First-principles data

DFT-r2SCAN run on Ag12Sn3Sb (space group Pmm2) finished: unit-cell volume (16 atoms) = 303.8 Å³, volume per atom = 18.98 Å³